Simulation summary

We ran PET-OMat-S (machine-learned potential) on CsLiCoF4 (P4/mmm) (remark: not the ground state) and found that its cell volume (Z = 1) is 120.1 Å³ and its volume per atom is 17.15 Å³.
We ran GGA-PBEsol on BaSe3 (Cmcm) and found that its cell volume (Z = 4) is 513.6 Å³ and its volume per atom is 32.10 Å³.
We ran GGA-PBEsol on Ga5NAs2Sb2 (R3m) and found that its cell volume (hexagonal axes) is 678.5 Å³ and its number of formula units Z is 3.
When ZrIrSb (F-43m) is calculated with r²SCAN+rVV10, the cell volume is 251.4 Å³ and the number of formula units Z is 4.
When BaCa2Si (I4/mcm) is calculated with r2SCAN meta-GGA, the cell volume is 549.4 Å³ and the number of formula units Z is 4.
When W2Co5Mo (Cmmm) is calculated with MACE-MPA-0 (machine-learned potential), the cell volume (16 atoms) is 197.5 Å³.
We ran GGA-PBE on hcp Pt (P63/mmc) and found that its cell volume is 31.47 Å³ and its number of atoms in the cell is 2.
We ran rSCAN on lonsdaleite (C) and found that its cell volume (4 atoms) is 22.52 Å³.
When MnSe5F (P1) is calculated with rev-vdW-DF2, the cell volume (Z = 1) is 165.6 Å³.
We ran B3LYP on Pb2HfO4 (Pbam) and found that its cell volume (14 atoms) is 253.3 Å³ and its volume per atom is 18.09 Å³.
When PaZr5N6 (C2/m) is calculated with r2SCAN meta-GGA, the cell volume is 302.9 Å³ and the number of atoms in the cell is 24.
We ran SevenNet-0 (machine-learned potential) on bismoclite (BiOCl) and found that its cell volume is 126.6 Å³ and its number of atoms in the cell is 6.
We ran r2SCAN meta-GGA on NaAgF2 (R-3m) and found that its cell volume (hexagonal axes, 12 atoms) is 159.8 Å³.
When TiSnSe4 (Imma) is calculated with GGA-PBEsol, the cell volume is 598.4 Å³ and the number of atoms in the cell is 24.
We ran PET-OMAD-S (machine-learned potential) on AgBiSF2 (Cmcm) and found that its cell volume (Z = 4) is 387.2 Å³ and its volume per atom is 19.36 Å³.
We ran HSE06 hybrid DFT on AlVO3 (R3c) and found that its cell volume (hexagonal axes, Z = 6) is 278.4 Å³.